First-principles data

r2SCAN+rVV10 with HSE06 band edges gives Pnma TiSi(001) on I4/mmm Ba2ZrO4(110) (remark: this method failed a lab check: a barrier's change between two metals on one substrate) an electron barrier of 0.668 eV and a hole barrier of 3.94 eV. DFT (r2SCAN) predicts that Sr2LaBiO6 (R-3, no. 148) has a distance to the next valence band of 0.00 eV. DFT (r2SCAN) predicts that Ta3Hf3GeSi2 (P-62m) has a density of states within about 0.2 eV of the Fermi level of 0.460 states/eV per atom. DFT (r2SCAN) predicts that Ag6Zn3F14 (P3) has a gap slope with pressure of -1.9 meV/GPa, a calculated gap slope with log volume of 0.12 eV, a calculated least direct gap slope with log volume of -0.21 eV, a log moment slope with log volume of 0.28 and a hydrostatic bulk modulus of 63.5 GPa. hybrid DFT (HSE06) predicts that β-trilithium hexafluorovanadate has a sizes of the largest moments within atomic spheres (V) of 1.53 μB. DFT (r2SCAN) gives Y7Pt3 (P6_3mc, no. 186) an elastic constant (C11) of 101 GPa, an elastic constant (C12) of 54.0 GPa, an elastic constant (C13) of 46.7 GPa, an elastic constant (C33) of 79.0 GPa and an elastic constant (C44) of 14.9 GPa. r2SCAN+U predicts that ZnMnO2 (I-42d, no. 122) has a hole mass (in the ab plane) of 3.4 m_e and a hole mass (along c) of 12 m_e. r2SCAN+rVV10 gives C5H6NO3P (Pna2_1, no. 33) an energy above hull of 186 meV/atom, a cohesive energy of 4.95 eV/atom and a density of 1.73 g/cm³. DFT (r2SCAN) gives Zr3WMn8 (P1, no. 1) a site moments (W) of -0.19 μB. DFT (r2SCAN) gives HfRuTe (F-43m, no. 216) (absolute temperature 300 K) a frequency below which heat is carried (50%) of 77 cm-1 and a frequency below which heat is carried (90%) of 149 cm-1. DFT (r2SCAN) gives Zr3CrCo8 (R3m, no. 160) a log moment slope with log volume of 1.29 and a hydrostatic bulk modulus of 162 GPa. DFT (r2SCAN) gives AgCuSb2Se4 (P2_1/m, no. 11) a volume of 26 Å³/atom. DFT (r2SCAN) predicts that YCuSi (P6_3/mmc, no. 194) has a mean energy of a set of vacancies of 2.11 eV. r2SCAN+rVV10+SOC gives a 2D slab of Zr2TaSe6 (R-3, no. 148) (2-layer-thick film) a cleavage energy of 0.4 J/m2. r2SCAN+rVV10 with HSE06 band edges gives a vacant La site in LaBi3Se6 (P2_1/m, no. 11) a transition level above valence band (+1/-1) of 0.25 eV, a transition level below conduction band (+1/-1) of 1.32 eV, a transition level above valence band (-1/-3) of 0.46 eV and a transition level below conduction band (-1/-3) of 1.12 eV. hybrid DFT (HSE06) predicts that ordered Ge0.75Si0.25 (P3m1, no. 156) has a calculated band gap of 0.6 eV.